First-principles data

thallium mercury telluride Tl₂Hg₅Te₈ (space group I4̄m2, No. 119)
functional: r2SCAN+rVV10
unit cell volume (Z = 2): 1061 Å³

Ti₆CSe₂ (space group C2/m, No. 12)
functional: DFT-r2SCAN
unit cell volume: 266.8 Å³
number of formula units Z: 2